| Compound | Space group | Theory | Remark | Result |
|---|---|---|---|---|
| Ca₂Pd₃O₈ (calcium palladium oxide) | R3̄m, No. 166 | r²SCAN + spin-orbit coupling | The undoped crystal's own electrons and holes change the coefficient by 10 μV/K or more up to 10¹⁹ per cm³ at 900 K, and the second set's often at heavier doping and lower temperature too. Those values, of which some even have their sign reversed, hang on the gap, and on giving electrons and holes the same relaxation time. r2SCAN usually makes a gap too narrow. HSE06 gives these bands a gap of 2.78 eV; The holes are so heavy that they may hop rather than move in bands, which the calculation assumes | intrinsic electron or hole concentration at 600 K 8.4e+15 per cm³; intrinsic electron or hole concentration at 900 K 7.9e+17 per cm³ |
| RhP3 | Im-3 | HSE06 + spin-orbit coupling | - | intrinsic electron or hole concentration at 300 K 2e+19 per cm³; intrinsic electron or hole concentration at 600 K 3.7e+19 per cm³; intrinsic electron or hole concentration at 900 K 6e+19 per cm³ |
| As2Te5 | C2/m | HSE06 + spin-orbit coupling | - | intrinsic electron or hole concentration at 300 K 1.8e+19 per cm³; intrinsic electron or hole concentration at 600 K 3.4e+19 per cm³; intrinsic electron or hole concentration at 900 K 6.5e+19 per cm³ |
| BaV2O6 | P-31m | r²SCAN + spin-orbit coupling | - | intrinsic electron or hole concentration at 900 K 4.4e+15 per cm³ |
| Sr2ZnZrS5 | Cmc21 | HSE06 + spin-orbit coupling | - | intrinsic electron or hole concentration at 900 K 2.6e+15 per cm³ |
| In₂GeS₄ | C2/m, No. 12 | HSE06 + spin-orbit coupling | - | intrinsic electron or hole concentration at 600 K 1.1e+15 per cm³; intrinsic electron or hole concentration at 900 K 9.5e+16 per cm³ |
| RbC8 | Fddd | r²SCAN + spin-orbit coupling | The undoped crystal's own electrons and holes change the coefficient by 10 μV/K or more up to 10²¹ per cm³ at 300 K, up to 10²¹ at 600 K and up to 10²¹ at 900 K, and the second set's often at heavier doping and lower temperature too. Those values, of which some even have their sign reversed, hang on the overlap, and on giving electrons and holes the same relaxation time. r2SCAN can close a real gap. HSE06 gives these bands no gap | intrinsic electron or hole concentration at 300 K 3.3e+21 per cm³; intrinsic electron or hole concentration at 600 K 3.3e+21 per cm³; intrinsic electron or hole concentration at 900 K 3.4e+21 per cm³ |
| LaY₂In₃Te₆ (lanthanum yttrium indium telluride) | C2/m, No. 12 | r²SCAN + spin-orbit coupling | The undoped crystal's own electrons and holes change the coefficient by 10 μV/K or more up to 10¹⁸ per cm³ at 300 K, up to 10¹⁹ at 600 K and up to 10¹⁹ at 900 K, and the second set's often at heavier doping and lower temperature too. Those values hang on the gap, and on giving electrons and holes the same relaxation time. r2SCAN usually makes a gap too narrow. HSE06 gives these bands a gap of 0.28 eV | intrinsic electron or hole concentration at 300 K 4e+17 per cm³; intrinsic electron or hole concentration at 600 K 5.8e+18 per cm³; intrinsic electron or hole concentration at 900 K 1.8e+19 per cm³ |
| hexagonal WSi₂ | P6₂22, No. 180 | HSE06 + spin-orbit coupling | - | intrinsic electron or hole concentration at 300 K 9.3e+15 per cm³; intrinsic electron or hole concentration at 600 K 1.5e+18 per cm³; intrinsic electron or hole concentration at 900 K 1.3e+19 per cm³ |
| DyIrSi₃ (dysprosium iridium silicide) | I4mm, No. 107 | r²SCAN + spin-orbit coupling | The undoped crystal's own electrons and holes change the coefficient by 10 μV/K or more up to 10²¹ per cm³ at 300 K, up to 10²¹ at 600 K and up to 10²¹ at 900 K, and the second set's often at heavier doping and lower temperature too. Those values hang on the overlap, and on giving electrons and holes the same relaxation time. In the DFT code and without spin-orbit coupling, HSE06 gives these bands no gap | intrinsic electron or hole concentration at 300 K 3.4e+21 per cm³; intrinsic electron or hole concentration at 600 K 3.4e+21 per cm³; intrinsic electron or hole concentration at 900 K 3.5e+21 per cm³ |
| Bi₃AsS₆ | P2₁/m, No. 11 | r²SCAN + spin-orbit coupling | The undoped crystal's own electrons and holes change the coefficient by 10 μV/K or more up to 10¹⁸ per cm³ at 600 K and up to 10²⁰ at 900 K, and the second set's often at heavier doping and lower temperature too. Those values, of which some even have their sign reversed, hang on the gap, and on giving electrons and holes the same relaxation time. r2SCAN usually makes a gap too narrow. HSE06 gives these bands a gap of 0.95 eV | intrinsic electron or hole concentration at 600 K 3.8e+17 per cm³; intrinsic electron or hole concentration at 900 K 5e+18 per cm³ |
| ZnBeGe₂As₄ | I4̄, No. 82 | r²SCAN + spin-orbit coupling | The undoped crystal's own electrons and holes change the coefficient by 10 μV/K or more up to 10¹⁸ per cm³ at 900 K, and the second set's often at heavier doping and lower temperature too. Those values hang on the gap, and on giving electrons and holes the same relaxation time. r2SCAN usually makes a gap too narrow. HSE06 gives these bands a gap of 1.20 eV | intrinsic electron or hole concentration at 600 K 9.9e+15 per cm³; intrinsic electron or hole concentration at 900 K 3.4e+17 per cm³ |